Compound	Symmetry	Functional	Result
monoclinic Si2Cl3F	Cm, monoclinic	r²SCAN+rVV10	cell volume V 295.4 Å³; number of atoms in the cell 12
orthorhombic Pt2Tb3Si3	Cmcm, orthorhombic	r²SCAN	unit cell volume 629.8 Å³; number of formula units Z 4; volume per atom 19.68 Å³
trigonal AgTlSe2	P-31m, trigonal	r²SCAN+D3	cell volume V 662.9 Å³; number of formula units Z 6
cubic Sr3K2Si8	P-43m, cubic	r²SCAN	unit cell volume (26 atoms) 762.8 Å³
rhombohedral Bi2Sr3	R-3c, rhombohedral	r²SCAN	unit-cell volume (hexagonal axes, 30 atoms) 1391 Å³
Ti2VSi4Sb2	Cmcm	GGA-PBE	conventional cell volume (Z = 4) 587.9 Å³
monoclinic Cd5Se4Te	C2/m, monoclinic	GGA-PBEsol	cell volume V 462.9 Å³; number of formula units Z 2
orthorhombic TaNa3S2Se2	Fmm2, orthorhombic	GGA-PBEsol	unit cell volume 764.0 Å³; number of atoms in the cell 32